Calculated properties

formula	symmetry	case	functional	remark	substitution energy [eV]
tetragonal ditungsten boride	I4/mcm	vanadium at the W position, site fraction 1/16	DFT-LDA	doubtful: it includes the strain energy of another functional's geometry	-0.71
rhombohedral Cu3TeS3Cl	R3m	Se at the Cl position (Se_Cl), +0.8% biaxial strain in the (0001) plane, 1/4 doping	WC	doubtful: it includes the strain energy of another functional's geometry	1.47